First-principles data

compound & space group & method & result \\
\hline
barium cerium indium sulfide Ba₂CeInS₅ & Cmc2₁ & r²SCAN+rVV10 shifted to the HSE06 gap & refractive index at 589 nm (along a) 2.28; refractive index at 589 nm (along b) 2.22; refractive index at 589 nm (along c) 2.23 \\
C₁₄H₁₂Cl₂N₂O & P1̄ & r²SCAN+rVV10 shifted to the HSE06 gap & refractive index at 589 nm (at 12° from a) 1.65; refractive index at 589 nm (at 41° from b) 2.07; refractive index at 589 nm (at 13° from c) 2.18 \\
BaSi₇N₁₀ & Pc & r²SCAN shifted to the HSE06 gap & refractive index at 589 nm (nearly perpendicular to the ab plane) 2.00; refractive index at 589 nm (along b) 2.00; refractive index at 589 nm (at 8° from a) 2.01 \\
CoC2N4H2 & Pnnm & r²SCAN shifted to the HSE06 gap & refractive index at 589 nm (along a) 1.86; refractive index at 589 nm (along b) 2.07; refractive index at 589 nm (along c) 1.66 \\
intermetallic Na₂AuBi & Cmcm & r²SCAN shifted to the HSE06 gap + spin-orbit coupling & refractive index at 589 nm (along a) 3.35; refractive index at 589 nm (along b) 3.98; refractive index at 589 nm (along c) 2.79 \\
Cs2ZrI5Br & I4mm & r²SCAN+rVV10 shifted to the HSE06 gap & refractive index at 589 nm (across c) 2.28; refractive index at 589 nm (along c) 2.23 \\
C₁₀H₈BrNO₃ & P2₁ & r²SCAN+rVV10 shifted to the HSE06 gap & refractive index at 589 nm (nearly perpendicular to the bc plane) 1.61; refractive index at 589 nm (at 3° from c) 1.91; refractive index at 589 nm (along b) 2.12 \\
TiTeSe4 & C2/m & r²SCAN+rVV10 shifted to the HSE06 gap & refractive index at 589 nm (at 3° from c) 1.94; refractive index at 589 nm (along b) 2.65; refractive index at 589 nm (nearly perpendicular to the bc plane) 3.62 \\
AgAl(SeO4)2 & P-3 & r²SCAN shifted to the HSE06 gap & refractive index at 589 nm (across c) 1.80; refractive index at 589 nm (along c) 1.79 \\
MgAs₂O₄ & P4₂/mbc & r²SCAN shifted to the HSE06 gap & refractive index at 589 nm (across c) 1.91; refractive index at 589 nm (along c) 2.03 \\
BaHf(PO₄)₂ & C2/m & r²SCAN shifted to the HSE06 gap & refractive index at 589 nm (along b) 1.66; refractive index at 589 nm (at 29° from a) 1.67; refractive index at 589 nm (at 32° from c) 1.70 \\
barium cobalt rhodium oxide BaCoRhO₆ & P1 & r²SCAN+U shifted to the HSE06 gap & refractive index at 589 nm (at 24° from a) 2.71; refractive index at 589 nm (at 34° from b) 3.03; refractive index at 589 nm (at 42° from c) 3.66 \\
CaCu(CO₃)₂ & P1̄ & r²SCAN shifted to the HSE06 gap & refractive index at 589 nm (at 40° from c) 1.57; refractive index at 589 nm (at 51° from c) 1.77; refractive index at 589 nm (at 28° from a) 1.84 \\
Tl₂HfI₂Cl₄ & C2/m & r²SCAN+rVV10 shifted to the HSE06 gap & refractive index at 589 nm (at 18° from a) 2.21; refractive index at 589 nm (along b) 2.24; refractive index at 589 nm (at 15° from c) 2.27 \\
cobalt molybdenum fluoride CoMoF₆ & R3̄ & r²SCAN+U shifted to the HSE06 gap & refractive index at 589 nm (across c) 1.67; refractive index at 589 nm (along c) 1.68 \\
strontium zirconium vanadium oxide Sr₂ZrVO₆ & P1̄ & r²SCAN+U shifted to the HSE06 gap & refractive index at 589 nm (at 25° from b) 2.16; refractive index at 589 nm (at 9° from a) 2.20; refractive index at 589 nm (nearly perpendicular to the ab plane) 2.23 \\
sodium lead manganese bromide Na₂PbMnBr₆ & R3 & r²SCAN+U+rVV10 shifted to the HSE06 gap & refractive index at 589 nm (across c) 2.03; refractive index at 589 nm (along c) 2.02 \\
magnesium cadmium manganese fluoride MgCdMnF₆ & P3̄1c & r²SCAN+U shifted to the HSE06 gap & refractive index at 589 nm (across c) 1.51; refractive index at 589 nm (along c) 1.48 \\
KMoH₂Cl₈ & P1̄ & r²SCAN+U+rVV10 shifted to the HSE06 gap & refractive index at 589 nm (nearly perpendicular to the ab plane) 2.00; refractive index at 589 nm (at 36° from b) 2.39; refractive index at 589 nm (at 36° from a) 2.57 \\
gold aluminum telluride AuAlTe₂ & P1 & r²SCAN+rVV10 shifted to the HSE06 gap & refractive index at 589 nm (at 35° from a) 3.12; refractive index at 589 nm (at 5° from b) 3.37; refractive index at 589 nm (at 37° from c) 3.91 \\
magnesium nickel oxide MgNi₂O₄ & I4₁/amd & r²SCAN+U shifted to the HSE06 gap & refractive index at 589 nm (across c) 2.83; refractive index at 589 nm (along c) 2.78 \\
cesium rubidium gold phosphide CsRb₂Au₃P₂ & R3̄m & r²SCAN+rVV10 shifted to the HSE06 gap & refractive index at 589 nm (across c) 3.48; refractive index at 589 nm (along c) 2.91 \\
ordered NaAlSe₁.₅S₀.₅ & C2 & r²SCAN+rVV10 shifted to the HSE06 gap & refractive index at 589 nm (at 11° from a) 2.15; refractive index at 589 nm (along b) 2.21; refractive index at 589 nm (at 23° from c) 2.21 \\
Rb4TlCl5 & I4/m & r²SCAN+rVV10 shifted to the HSE06 gap & refractive index at 589 nm (across c) 1.68; refractive index at 589 nm (along c) 1.70 \\
Al2VS4 & C2/m & r²SCAN shifted to the HSE06 gap & refractive index at 589 nm (at 6° from c) 2.55; refractive index at 589 nm (at 49° from a) 2.63; refractive index at 589 nm (at 39° from b) 2.64 \\
Cs2SnAs2 & Ibam & r²SCAN+rVV10 shifted to the HSE06 gap & refractive index at 589 nm (along a) 2.92; refractive index at 589 nm (along b) 2.98; refractive index at 589 nm (along c) 3.31 \\
magnesium gallium fluoride MgGaF₅ & Immm & r²SCAN shifted to the HSE06 gap & refractive index at 589 nm (along a) 1.40; refractive index at 589 nm (along b) 1.40; refractive index at 589 nm (along c) 1.39 \\
silver tin selenide Ag₂SnSe₃ & Cmc2₁ & r²SCAN+rVV10 shifted to the HSE06 gap & refractive index at 589 nm (along a) 3.11; refractive index at 589 nm (along b) 2.84; refractive index at 589 nm (along c) 2.10 \\
lanthanum bismuth rhodium oxide La₂BiRhO₆ & P2₁/c & r²SCAN shifted to the HSE06 gap + spin-orbit coupling & refractive index at 589 nm (nearly perpendicular to the ab plane) 2.65; refractive index at 589 nm (at 8° from a) 2.74; refractive index at 589 nm (along b) 2.79 \\
K2Bi(CO3)(PO4) & P21/m & r²SCAN shifted to the HSE06 gap & refractive index at 589 nm (along b) 1.66; refractive index at 589 nm (at 29° from a) 1.67; refractive index at 589 nm (at 31° from c) 1.71 \\
potassium thallium plutonium oxide K₂Tl₃PuO₆ & C2/m & r²SCAN shifted to the HSE06 gap & refractive index at 589 nm (nearly perpendicular to the bc plane) 2.44; refractive index at 589 nm (along b) 2.47; refractive index at 589 nm (at 8° from c) 2.53 \\
rubidium chromium fluoride Rb₆CrF₁₂ & P1̄ & r²SCAN shifted to the HSE06 gap & refractive index at 589 nm (at 31° from a) 1.44; refractive index at 589 nm (at 41° from b) 1.54 \\